DFT results

With r2SCAN meta-GGA, we obtain for the LiCaP (1 1 2) surface (Pnma) a surface energy of 1.0 J/m².
Calculations on the HfTa2Au (0 0 1) surface (P4/nmm) with the study of adsorption in HSE06+D4 (starting from r2SCAN's structures) yield an adsorption energy of CO by HSE06+D4 of -0.96 eV.
Calculations on Zr2Ir3In2 (R-3m) with r2SCAN meta-GGA yield a colour CIELAB (L*) of 74, a colour CIELAB (a*) of -1, a colour CIELAB (b*) of 6 and a colour CIELAB (C*) of 6.
Calculations on LaCuAl3 (I4mm) with r2SCAN meta-GGA yield a width of hyperbolic range of 0.00 eV and a mean interband ε2 from 800 to 2500 nm of 37.
With r2SCAN meta-GGA, we obtain for ZnB2O4 (C2/c) an electron density of states mass of 0.61 m_e, an effective density of conduction states at 300 K of 1.2e+19 per cm³, a distance to the next conduction band of 1.28 eV, a hole mass of 2.0 m_e, a hole density of states mass of 5.7 m_e and an effective density of valence states at 300 K of 3.4e+20 per cm³.
Calculations on cubic double perovskite Ba2ZnUO6 with r2SCAN meta-GGA yield a shear modulus of 50.5 GPa, a Young's modulus of 133 GPa, a Poisson ratio of 0.32, a density of 7.56 g/cm³, a hydrostatic bulk modulus of 122 GPa and a universal anisotropy index of 0.33.
With r2SCAN meta-GGA, we obtain for TlCu2O2(SeO4)2 (C2/m) a mean Bader basin volume (Tl) of 29.5 Å³, a mean Bader basin volume (Cu) of 8.3 Å³, a mean Bader basin volume (Se) of 8.6 Å³ and a mean Bader basin volume (O) of 15.7 Å³.
Calculations on Ti6CoIn2 (P-62m) with r2SCAN meta-GGA yield an elastic constant (C11) of 153 GPa, an elastic constant (C12) of 108 GPa, an elastic constant (C13) of 72.0 GPa, an elastic constant (C33) of 177 GPa and an elastic constant (C44) of 59.7 GPa.
With r2SCAN + spin-orbit coupling, we obtain for MnFeTe4 (P2/m) an orbital moments (spins along b, Mn) of 0.051 μB and an orbital moments (spins along b, Fe) of 0.113 μB.
Calculations on Ba2Zn3As2O2 (I4/mmm) with r2SCAN meta-GGA yield a shear modulus of 43.5 GPa, a Young's modulus of 108 GPa, a Poisson ratio of 0.24, a density of 6.27 g/cm³, a hydrostatic bulk modulus of 66.5 GPa and a universal anisotropy index of 0.32.
With r2SCAN+U+rVV10, we obtain for TlIn2VCl6 (P21/c) a field gradient Vzz (Tl) of -6.99 ×10²¹ V/m², a field gradient's asymmetry (Tl) of 0.79, a field gradient Vzz (In) of 2.99 ×10²¹ V/m², a field gradient's asymmetry (In) of 0.37, a quadrupole coupling size (In) of 55.7 MHz and a highest NQR line (In) of 9.19 MHz.
With r2SCAN meta-GGA, we obtain for CrAsSe (P213) (at 300 K) a median free path (heat carriers) of 120 nm, a median speed (heat carriers) of 2.8 km/s and a median lifetime (heat carriers) of 39 ps.
Calculations on HfGa3 (Pm-3m) with r2SCAN meta-GGA yield a permittivity at 633 nm (ε1) of -9.7 and a permittivity at 633 nm (ε2) of 15.
With r2SCAN+rVV10, we obtain for C17H13NO3 (P-1) a formation energy of -0.2 eV per atom.
With r2SCAN with HSE06 band edges, we obtain for a zirconium-on-lutetium substitution in Na2LuMoO4(PO4) (Ibca) (growth conditions most conducive to defect formation) (remark: further charges may be stable) a formation energy with Fermi level in mid gap of -0.71 eV.
With r2SCAN+SOC, we obtain for Al4SbSe3 (I4/mmm) a volume of 21 Å³ per atom.